Calculated properties

VW5Ir2Pt4 (I-4m2) was studied in r²SCAN, where its volume of the unit cell (Z = 2) equals 357.6 Å³ and its volume per atom equals 14.90 Å³.

Within r²SCAN, PtFeCaSr3O8 (Amm2) is found to have a conventional cell volume (28 atoms) of 374.0 Å³ and a volume per atom of 13.36 Å³.

Within GGA-PBEsol, Ge3Sn2S2Te3 (R3m) is found to have a conventional cell volume (hexagonal axes) of 751.7 Å³ and a number of formula units Z of 3.

Ca2K3H7 (I4/mmm) was studied in r²SCAN, where its volume of the unit cell equals 450.7 Å³ and its number of formula units Z equals 2.

Within AM05, hexagonal manganese arsenide is found to have a unit cell volume of 58.59 Å³, a number of formula units Z of 2 and a volume per atom of 14.65 Å³.

Within r²SCAN, thorium(IV) nitride (R-3m) is found to have a cell volume V (hexagonal axes) of 357.0 Å³ and a number of formula units Z of 3.

Ba2CoWO6 (Fm-3m) was studied in r2SCAN+U, where its unit cell volume equals 536.4 Å³, its number of atoms in the cell equals 40 and its volume per atom equals 13.41 Å³.

Within r²SCAN, VMo (Fd-3m) is found to have a unit cell volume (Z = 8) of 231.0 Å³.

Tl3CdSr4 (I4/mmm) was studied in r²SCAN, where its volume of the unit cell (Z = 2) equals 534.7 Å³ and its volume per atom equals 33.42 Å³.

TiHfSr2O6 (Amm2) was studied in MACE-MPA-0 (machine-learned potential), where its unit-cell volume equals 268.8 Å³ and its number of formula units Z equals 2.

ordered CsGeCl1.5Br1.5 (Cm) was studied in PET-OMat-S+D3(BJ) (machine-learned potential), where its cell volume equals 672.4 Å³, its number of atoms in the cell equals 20 and its volume per atom equals 33.62 Å³.

MoTaTi2Si4 (Pmm2) was studied in PET-OMAD-S (machine-learned potential), where its cell volume (Z = 1) equals 117.3 Å³ and its volume per atom equals 14.66 Å³.